Computed values

- Y$_3$Si$_5$/Si junction with Sc-first stacking and a doping level of 2 × 10²⁰/cm³: PBE electron barrier 0.000697 eV, work of separation 2.52 J/m², Fermi level's depth in the slab's own bands 0.00 eV, log10 of the p-type contact resistivity -8.05 Ω cm²
- Ti/AlP(2 ML)/GaP(110): LDA electron barrier 1.87 eV, work of separation 2.51 J/m², pinning slope S 0.11
- zinc on the phosphorus-passivated, 2-atomic-plane-thick silicon film on the (110) face of GaP: r2SCAN electron barrier 1.21 eV